{"formula": "tetragonal CsLiCl2", "sg": "#129", "xc": "r2SCAN+rVV10", "∂E_g/∂p [meV/GPa]": 194, "calculated dE_g/d ln V [eV]": -4.24, "calculated dE_g^dir/d ln V [eV]": -4.11, "bulk modulus [GPa]": 21.9}
{"formula": "SrGaO(BO3)", "sg": "Pccn", "case": "O 1s core level", "xc": "HSE06", "core-level binding energy referenced to the VBM [eV]": 527.31}